DFT results

At the r2SCANh level, Ca7MgTi8Te8O48 (#149) shows a magnetic moment of 0.00 μB/formula unit.

According to PBE+U, Sr4MnVO8 (#65) has a total spin moment of 0.00 μB/formula unit.